[vdW-DF-C09] Pd6GeSi2 [P-6]: unit cell volume (9 atoms) = 129.0 Å³
[DFT (r2SCAN)] Hf2N2O [P-1]: cell volume (20 atoms) = 249.0 Å³
[SevenNet-l3i5 (machine-learned potential)] tetragonal BaCu2As2 [I4/mmm]: unit cell volume = 209.6 Å³, number of atoms in the cell = 10
[optB88-vdW] 1T-NbSe2: unit cell volume = 67.82 Å³, number of atoms in the cell = 3, volume per atom = 22.61 Å³
[DFT (r2SCAN)] monoclinic Lu2HfO5 [Cc]: cell volume (Z = 4) = 436.8 Å³
[SevenNet-l3i5 (machine-learned potential)] triclinic ZnCd3Ga2N2O4 [P1]: conventional cell volume (12 atoms) = 170.7 Å³, volume per atom = 14.23 Å³
[mBEEF] cubic MgIn3 [Pm-3m]: unit cell volume (Z = 1) = 96.95 Å³
[MACE-MPA-0 (machine-learned potential)] IrCo4Ni3 [P3m1]: cell volume V (8 atoms) = 93.23 Å³
[PET-OMat-S (machine-learned potential)] trigonal ScAlN2 [P3m1]: unit-cell volume = 100.7 Å³, number of formula units Z = 2, volume per atom = 12.59 Å³
[MS-B86bl] hexagonal RhAl3 [P63/mmc]: cell volume = 123.0 Å³, number of formula units Z = 2
[DFT (r2SCAN)] monoclinic AgAs3O8 [C2/m]: conventional cell volume = 316.6 Å³, number of formula units Z = 2
[r²SCAN+rVV10] C13H13N3O4 [Pc]: volume of the conventional unit cell = 594.0 Å³, number of atoms in the cell = 66
[DFT (r2SCAN)] ScHf [P-6m2]: cell volume V (2 atoms) = 46.28 Å³
[r²SCAN+U] rhombohedral FePtInO5 [R3m]: conventional cell volume (hexagonal axes, Z = 3) = 284.6 Å³, volume per atom = 11.86 Å³
[DFT (r2SCAN)] cubic ZrMnNi4 [F-43m]: unit cell volume (24 atoms) = 307.0 Å³
[r²SCAN+rVV10] orthorhombic MgCrN2 [Pna21]: unit cell volume = 185.3 Å³, number of formula units Z = 4
[DFT (r2SCAN)] rhombohedral Li2Sc3P3S [R3m]: volume of the conventional unit cell (hexagonal axes, Z = 12) = 1892 Å³
[r²SCAN+rVV10] β-InI3: conventional cell volume (Z = 4) = 686.9 Å³
[r²SCAN+rVV10] Au5In [R32]: conventional cell volume (hexagonal axes) = 320.2 Å³, number of formula units Z = 3
[rev-vdW-DF2] triclinic HfTiTe3Se [P1]: unit cell volume = 163.6 Å³, number of formula units Z = 1
[DFT (PBEsol)] orthorhombic Ca2PdSi [Amm2]: unit cell volume = 192.7 Å³, number of formula units Z = 2
[DFT (r2SCAN)] orthorhombic Cd2ZnO3 [Imm2]: volume of the conventional unit cell = 175.4 Å³, number of atoms in the cell = 12, volume per atom = 14.62 Å³
[BEEF-vdW] AgLiMnAsTe4 [I-4]: volume of the conventional unit cell = 518.1 Å³, number of formula units Z = 2
[MS1] In3AlN2P2 [Amm2]: cell volume = 303.2 Å³, number of formula units Z = 2, volume per atom = 18.95 Å³
[DFT (r2SCAN)] orthorhombic Ti2Pd2GaSb [Ama2]: conventional cell volume = 891.7 Å³, number of formula units Z = 8
[DFT (r2SCAN)] U2BN [R-3m]: cell volume V (hexagonal axes, Z = 6) = 342.0 Å³
[HISS] orthorhombic Ta6MoW4Ru [Imm2]: unit cell volume = 394.8 Å³, number of atoms in the cell = 24
[DFT (PBEsol)] A15 Nb3Al [Pm-3n]: unit cell volume = 136.1 Å³, number of atoms in the cell = 8, volume per atom = 17.01 Å³
[DFT (r2SCAN)] rhombohedral RbMg(O2)3 [R-3]: volume of the unit cell (hexagonal axes) = 335.8 Å³, number of atoms in the cell = 24
[r²SCAN+rVV10] orthorhombic Sr2AgZrSe5 [Cmc21]: cell volume V = 920.5 Å³, number of atoms in the cell = 36, volume per atom = 25.57 Å³
[GFN1-xTB (tight binding)] monoclinic InGaN2 [Cm]: unit cell volume (24 atoms) = 358.2 Å³, volume per atom = 14.92 Å³
[DFT (r2SCAN)] InAlAs2 [Cm]: cell volume V = 611.7 Å³, number of formula units Z = 6, volume per atom = 25.49 Å³